Simulation summary

compound  space group  theory  surface semilocal EA [eV]  surface ionization potential (semilocal DFT) [eV]
La2Si3O9(10-10) slab  P63/m, no. 176  r²SCAN+rVV10  2.05  6.86